Calculated properties

Within GGA-PBEsol, scheelite SrWO4 is found to have a static dielectric constant κ of 9.4. In experiments on it, the static permittivity is 8.1 (scheelite, ceramic, at microwave frequency).
Within r2SCAN + SOC, electron carriers in AlTaS4 (P2/m) (remark: The undoped crystal's own electrons and holes change the coefficient by 10 μV/K or more up to 10¹⁸ per cm³ at 300 K, up to 10¹⁹ at 600 K and up to 10²⁰ at 900 K, and the second set's often at heavier doping and lower temperature too. Those values hang on the gap, and on giving electrons and holes the same relaxation time. r2SCAN usually makes a gap too narrow. HSE06 gives these bands a gap of 0.55 eV) is found to have a thermopower at 300 K for a doping level of 1e+18 cm⁻³ of -380 μV K⁻¹, a thermopower at 300 K for a doping level of 1e+19 cm⁻³ of -284 μV K⁻¹, a thermopower at 300 K for a doping level of 1e+20 cm⁻³ of -122 μV K⁻¹ and a thermopower at 300 K for a doping level of 1e+21 cm⁻³ of -28 μV K⁻¹.